DFT results

Ge3NZr5 (space group P63/mcm, No. 193) | r2SCAN meta-GGA | resistivity–mean free path product along the worst axis 34.9 ×10⁻¹⁶ Ω m²
zirconium bismuth telluride Zr6Bi2Te (space group Amm2, No. 38) | r2SCAN meta-GGA | resistivity–mean free path product along the worst axis 27.2 ×10⁻¹⁶ Ω m²
Sc-Pd compound Sc3Pd7 (space group C2/m, No. 12) | r2SCAN meta-GGA | resistivity–mean free path product along the worst axis 21.0 ×10⁻¹⁶ Ω m²
In-Sn-Bi compound InSn2Bi (space group P4/mmm, No. 123) | r2SCAN+rVV10 | resistivity–mean free path product along the worst axis 7.65 ×10⁻¹⁶ Ω m²
Y-Co-Ga compound Y3Co4Ga2 (space group C2/m, No. 12) | r2SCAN meta-GGA | resistivity–mean free path product along the worst axis 43.0 ×10⁻¹⁶ Ω m² | transport spin polarization Pt 55 %
Pd-Cu-Ga compound Pd3Cu2Ga4 (space group C2/m, No. 12) | r2SCAN meta-GGA | resistivity–mean free path product along the worst axis 15.8 ×10⁻¹⁶ Ω m²
titanium cobalt nitride Ti4CoN2 (space group Cmcm, No. 63) | r2SCAN meta-GGA | resistivity–mean free path product along the worst axis 34.5 ×10⁻¹⁶ Ω m²
Ba-Pd-Zn compound BaPdZn2 (space group Cmcm, No. 63) | r2SCAN meta-GGA | resistivity–mean free path product along the worst axis 32.1 ×10⁻¹⁶ Ω m²
lanthanum aluminum silicide La8Al2Si (space group C2/m, No. 12) | r2SCAN meta-GGA | resistivity–mean free path product along the worst axis 39.9 ×10⁻¹⁶ Ω m²
zirconium niobium nitride Zr3NbN3 (space group Cmcm, No. 63) | r2SCAN meta-GGA | resistivity–mean free path product along the worst axis 14.9 ×10⁻¹⁶ Ω m²
Sr3PtZn2 (space group Pnma) | r2SCAN meta-GGA | resistivity–mean free path product along the worst axis 49.8 ×10⁻¹⁶ Ω m²
CaPt4Ge2 (space group P42/mnm) | r2SCAN meta-GGA | resistivity–mean free path product along the worst axis 25.3 ×10⁻¹⁶ Ω m²
yttrium copper selenide Y4CuSe3 (space group I4/mmm, No. 139) | r2SCAN meta-GGA | resistivity–mean free path product along the worst axis 30.8 ×10⁻¹⁶ Ω m²
V-Rh-Pd compound VRh2Pd (space group P4/mmm, No. 123) | r2SCAN meta-GGA | resistivity–mean free path product along the worst axis 8.82 ×10⁻¹⁶ Ω m²
Co-Pd-Pt compound CoPdPt3 (space group C2/m, No. 12) | r2SCAN meta-GGA | resistivity–mean free path product along the worst axis 20.9 ×10⁻¹⁶ Ω m²
Mg-Zn compound Mg2Zn (space group Pnma, No. 62) | r2SCAN meta-GGA | resistivity–mean free path product along the worst axis 11.6 ×10⁻¹⁶ Ω m²
As3GeSc8Te4 (space group R-3m, No. 166) | r2SCAN meta-GGA | resistivity–mean free path product along the worst axis 37.1 ×10⁻¹⁶ Ω m²
AlNi7P2Sb2 (space group I4/mmm, No. 139) | r2SCAN meta-GGA | resistivity–mean free path product along the worst axis 52.8 ×10⁻¹⁶ Ω m²
calcium yttrium magnesium telluride Ca2YMgTe4 (space group P2/m, No. 10) | r2SCAN+rVV10 | resistivity–mean free path product along the worst axis 45.7 ×10⁻¹⁶ Ω m²
Ti12In3Ga (space group P4/mmm) | r2SCAN meta-GGA | resistivity–mean free path product along the worst axis 27.5 ×10⁻¹⁶ Ω m² | transport spin polarization Pt 15 %
AsRh4Si3 (space group Pm, No. 6) | r2SCAN meta-GGA | resistivity–mean free path product along the worst axis 84.7 ×10⁻¹⁶ Ω m²
Sr2Ag4SnBi3 (space group P-4m2) | r2SCAN+rVV10 | resistivity–mean free path product along the worst axis 86.3 ×10⁻¹⁶ Ω m²
TaWIr6 (space group P4/mmm) | r2SCAN meta-GGA | resistivity–mean free path product along the worst axis 11.7 ×10⁻¹⁶ Ω m²
hafnium zirconium germanide HfZrGe (space group I4/mmm, No. 139) | r2SCAN meta-GGA | resistivity–mean free path product along the worst axis 18.9 ×10⁻¹⁶ Ω m²
Sc-Pt-Ga compound Sc5PtGa4 (space group P4/mmm, No. 123) | r2SCAN meta-GGA | resistivity–mean free path product along the worst axis 43.3 ×10⁻¹⁶ Ω m²
Hf-Pd-Sn compound HfPdSn (space group P63mc, No. 186) | r2SCAN meta-GGA | resistivity–mean free path product along the worst axis 81.3 ×10⁻¹⁶ Ω m²
Zr3V4Fe2 (space group P-1) | r2SCAN meta-GGA | resistivity–mean free path product along the worst axis 24.0 ×10⁻¹⁶ Ω m² | transport spin polarization Pt 43 %
ScO (scandium monoxide) (space group R-3m, No. 166) | r2SCAN meta-GGA | resistivity–mean free path product along the worst axis 251 ×10⁻¹⁶ Ω m²
Ta2MnB2 (space group P4/mbm) | r2SCAN meta-GGA | resistivity–mean free path product along the worst axis 23.0 ×10⁻¹⁶ Ω m²
Sr-Mg-Zn compound Sr6MgZn2 (space group Immm, No. 71) | r2SCAN meta-GGA | resistivity–mean free path product along the worst axis 51.5 ×10⁻¹⁶ Ω m² | transport spin polarization Pt 16 %
cerium ruthenium boride CeRu2B2 (space group Fddd, No. 70) | r2SCAN meta-GGA | resistivity–mean free path product along the worst axis 32.9 ×10⁻¹⁶ Ω m²
FeNi9Cu2 (space group P4/mmm) | r2SCAN meta-GGA | resistivity–mean free path product along the worst axis 9.19 ×10⁻¹⁶ Ω m² | transport spin polarization Pt 68 %